Computed values

- MoCo (P4/mmm), -2% biaxial strain in the (001) plane: PBEsol+DMFT maximum dynamically screened moment of a d shell in the paramagnetic state 0.147 μ_B, largest instantaneous d-shell magnetic moment 1.742 μ_B, QP mass enhancement 1.334
- La2RhCo3As4 (C222): PBEsol+DMFT maximum dynamically screened moment of a d shell in the paramagnetic state 0.682 μ_B, largest instantaneous d-shell magnetic moment 1.535 μ_B
- GdMnSi (P4/nmm), -0.5% biaxial strain in the (100) plane: PBEsol+DMFT maximum dynamically screened moment of a d shell in the paramagnetic state 1.922 μ_B, largest instantaneous d-shell magnetic moment 2.614 μ_B
- MoRh2Co (Cmcm): PBEsol+DMFT maximum dynamically screened moment of a d shell in the paramagnetic state 0.382 μ_B, largest instantaneous d-shell magnetic moment 1.784 μ_B, QP mass enhancement 1.415
- CrNi2Pd (P4/mmm): PBEsol+DMFT maximum dynamically screened moment of a d shell in the paramagnetic state 3.693 μ_B, largest instantaneous d-shell magnetic moment 3.907 μ_B
- La2TiTe (R-3m), on the lattice of La2IrTe: PBEsol+DMFT maximum dynamically screened moment of a d shell in the paramagnetic state 1.577 μ_B, largest instantaneous d-shell magnetic moment 2.092 μ_B, QP mass enhancement 2.555
- Sr2MnWO6 (P21/c), +0.8% biaxial strain in the (100) plane: PBEsol+DMFT (remark: not the ground state) maximum dynamically screened moment of a d shell in the paramagnetic state 4.803 μ_B, largest instantaneous d-shell magnetic moment 4.824 μ_B
- AlCoB (P4/nmm): PBEsol+DMFT maximum dynamically screened moment of a d shell in the paramagnetic state 0.077 μ_B, largest instantaneous d-shell magnetic moment 1.367 μ_B, QP mass enhancement 1.157
- SrRhNiBiSb (P4/nmm), +2.25% shear strain between [100] and [001]: PBEsol+DMFT maximum dynamically screened moment of a d shell in the paramagnetic state 0.121 μ_B, largest instantaneous d-shell magnetic moment 1.132 μ_B, QP mass enhancement 1.174
- Os4FeGa5 (P4/mmm), -0.8% biaxial strain in the (110) plane: PBEsol+DMFT maximum dynamically screened moment of a d shell in the paramagnetic state 0.869 μ_B, largest instantaneous d-shell magnetic moment 1.908 μ_B, QP mass enhancement 1.374
- Co2PtNi (P4/mmm), Co_Ni^0 defect, 32-atom cell: PBEsol+DMFT maximum dynamically screened moment of a d shell in the paramagnetic state 1.448 μ_B, largest instantaneous d-shell magnetic moment 1.832 μ_B
- Co2Pt3NiCu2 (P-1): PBEsol+DMFT maximum dynamically screened moment of a d shell in the paramagnetic state 1.494 μ_B, largest instantaneous d-shell magnetic moment 1.842 μ_B, QP mass enhancement 3.378
- Co4Zn (I4/m): PBEsol+DMFT maximum dynamically screened moment of a d shell in the paramagnetic state 0.821 μ_B, largest instantaneous d-shell magnetic moment 1.595 μ_B, QP mass enhancement 2.459
- Ca2MgRh2 (Immm): PBEsol+DMFT maximum dynamically screened moment of a d shell in the paramagnetic state 0.038 μ_B, largest instantaneous d-shell magnetic moment 0.939 μ_B, QP mass enhancement 1.073
- Nb3CrAl2B2 (P3m1): PBEsol+DMFT maximum dynamically screened moment of a d shell in the paramagnetic state 0.396 μ_B, largest instantaneous d-shell magnetic moment 1.997 μ_B, QP mass enhancement 1.246
- Cu6SnO8 (Fm-3m): PBEsol+DMFT maximum dynamically screened moment of a d shell in the paramagnetic state 0.811 μ_B, largest instantaneous d-shell magnetic moment 0.927 μ_B
- Ta2MoGe2Si4 (C2), at 6 GPa: PBEsol+DMFT maximum dynamically screened moment of a d shell in the paramagnetic state 0.083 μ_B, largest instantaneous d-shell magnetic moment 1.713 μ_B, QP mass enhancement 1.027
- PbMnBr2I2 (C2/m), on the lattice of PbCdBr2I2: PBEsol+DMFT maximum dynamically screened moment of a d shell in the paramagnetic state 4.879 μ_B, largest instantaneous d-shell magnetic moment 4.891 μ_B
- BaMnGe (P4/nmm), at 3 GPa: PBEsol+DMFT maximum dynamically screened moment of a d shell in the paramagnetic state 2.721 μ_B, largest instantaneous d-shell magnetic moment 3.092 μ_B
- hcp elemental iron (P63/mmc), Ni_Fe defect, 1 in 36: PBEsol+DMFT maximum dynamically screened moment of a d shell in the paramagnetic state 1.697 μ_B, largest instantaneous d-shell magnetic moment 2.373 μ_B
- iron monoboride (Pnma), on the lattice of VB: PBEsol+DMFT maximum dynamically screened moment of a d shell in the paramagnetic state 1.153 μ_B, largest instantaneous d-shell magnetic moment 2.046 μ_B, QP mass enhancement 2.659
- wolframite-type nickel(II) tungstate, As_W defect, 12.5% As: PBEsol+DMFT (remark: not the ground state) maximum dynamically screened moment of a d shell in the paramagnetic state 1.808 μ_B, largest instantaneous d-shell magnetic moment 1.869 μ_B
- La2Rh2SiGeN2 (Imma), at 2.5 GPa: PBEsol+DMFT maximum dynamically screened moment of a d shell in the paramagnetic state 0.007 μ_B, largest instantaneous d-shell magnetic moment 1.166 μ_B, QP mass enhancement 1.027
- NiAg2Cu4 (R3m), (11-20) surface, 4.0 Å film: PBEsol+DMFT maximum dynamically screened moment of a d shell in the paramagnetic state 0.666 μ_B, largest instantaneous d-shell magnetic moment 1.020 μ_B
- NbCu7 (Fm-3m): PBEsol+DMFT maximum dynamically screened moment of a d shell in the paramagnetic state 1.105 μ_B, largest instantaneous d-shell magnetic moment 2.051 μ_B
- V4Au (I4/m), on the lattice of Ta4Au: PBEsol+DMFT maximum dynamically screened moment of a d shell in the paramagnetic state 0.691 μ_B, largest instantaneous d-shell magnetic moment 2.148 μ_B, QP mass enhancement 1.731
- TiNbP2 (P-3m1): PBEsol+DMFT maximum dynamically screened moment of a d shell in the paramagnetic state 0.224 μ_B, largest instantaneous d-shell magnetic moment 1.737 μ_B, QP mass enhancement 1.205
- Y2MnZrS6 (R3), -1.6% biaxial strain in the (10-10) plane: PBEsol+DMFT maximum dynamically screened moment of a d shell in the paramagnetic state 4.740 μ_B, largest instantaneous d-shell magnetic moment 4.768 μ_B
- PtNi2Si3 (P4/mmm): PBEsol+DMFT maximum dynamically screened moment of a d shell in the paramagnetic state 0.028 μ_B, largest instantaneous d-shell magnetic moment 0.955 μ_B, QP mass enhancement 1.056
- Sr2Ru2NiIrAs4 (C222), -2.4% biaxial strain in the (010) plane: PBEsol+DMFT maximum dynamically screened moment of a d shell in the paramagnetic state 0.089 μ_B, largest instantaneous d-shell magnetic moment 1.468 μ_B, QP mass enhancement 1.117
- Ru5Ga3 (Cmmm): PBEsol+DMFT maximum dynamically screened moment of a d shell in the paramagnetic state 1.292 μ_B, largest instantaneous d-shell magnetic moment 1.926 μ_B
- Fe5RhPt2 (I4/mmm), +2% biaxial strain in the (001) plane: PBEsol+DMFT maximum dynamically screened moment of a d shell in the paramagnetic state 2.276 μ_B, largest instantaneous d-shell magnetic moment 2.643 μ_B